According to r²SCAN+D3(BJ), 1T-HfSe2 (space group P-3m1) (+1.2% shear strain between [1-100] and [11-20]) has a lowest optical phonon at the zone centre (negative if imaginary) of 104.9 cm⁻¹, a mean lattice thermal conductivity at 300 K of 8.616 W/(m K), a lattice thermal conductivity across the c axis at 300 K of 11.82 W/(m K), a lattice thermal conductivity along the c axis at 300 K of 2.203 W/(m K) and a mean lattice thermal conductivity at 300 K with a single isotope of each element of 8.709 W/(m K).
According to r²SCAN+U, CaFe2(P2O7)2 (space group #2) (600 K) has a frequency below which heat is carried (50%) of 78 cm-1 and a frequency below which heat is carried (90%) of 425 cm-1.
At the r2SCAN level, the (010) surface of Sc3AsTe2 (space group C2/c) (6.0 Å film) shows a work function of 3.45 eV.
According to r²SCAN+rVV10, Rb2Sc2Sb2S (space group I4/mmm) has a states at the Fermi level per eV per atom of its element (Sc 3d) of 0.12, a states at the Fermi level per eV per atom of its element (Sb 5s) of 0.006, a states at the Fermi level per eV per atom of its element (Sb 5p) of 0.49 and a states at the Fermi level per eV per atom of its element (S 3p) of 0.064.
According to r2SCAN, TaNbO5 (space group #9) (300 K) has a lattice thermal conductivity within one 100 nm grain (a) of 2.9 W/(m K), a lattice thermal conductivity within one 100 nm grain (b) of 2.2 W/(m K) and a lattice thermal conductivity within one 100 nm grain (c) of 1.8 W/(m K).
According to r2SCAN, Ba3ScNb2O9 (space group #164) has a volume of 13.9 Å³ per atom.
According to r²SCAN+U+rVV10, RbTl2TiCl6 (space group #2) has a formation energy of -1.68 eV per atom.
According to r2SCAN, a dilute Sn dopant in Ti2AlN MAX phase (remark: it replaces Al; with a chemical potential of -0.78 eV for the replaced atom) has a heat of solution from its element of -0.63 eV.
At the r2SCAN level, FeSiB (space group #63) shows a volume of 10.0 Å³ per atom.
According to r2SCAN, Ba5Zn2(BO3)4F2 (space group C2/c) has an electron effective mass of 0.61 electron masses.
At the r²SCAN+rVV10 level, the Ru-terminated caesium chloride-structured RuSi(111)–AgMg(110) interface shows a work of separation of 2.57 J/m², a work of adhesion (at most twice the metal's surface energy) of 2.18 J/m², a contact angle of 0 degrees and a spacing of 1.86 Å.
At the r2SCAN level, BaRhSn4 (space group Cmcm) shows a nearest neighbours (Rh–Sn) of 2.60 Å, a nearest neighbours (Sn–Sn) of 3.05 Å and a nearest neighbours (Ba–Sn) of 3.41 Å.
According to GW (G0W0 from r²SCAN), AuSbF6 (space group #148) has a computed band gap of 2.94 eV.
According to r²SCAN+rVV10, trigonal MgO2H2(0001) deposited on hexagonal GaS(0001) has a work of separation of 0.228 J/m², a shortest distance across of 2.42 Å and an interface dipole of -0.103 eV.
At the r²SCAN+U shifted to the HSE06 gap level, Ba2MnTaO6 (space group #62) shows a refractive index at long wavelengths of 2.18, an electronic permittivity of 4.75, a refractive index at 589 nm of 2.28, a birefringence at long wavelengths of 0.027, a birefringence at 589 nm of 0.042 and a Abbe number of 11.
At the r²SCAN+rVV10 with HSE06 band edges level, F on S's site in BaS2 (space group C2/c) (in the growth that favours it most) (remark: further charges may be stable) shows a formation energy with Fermi level in mid gap of 1.30 eV.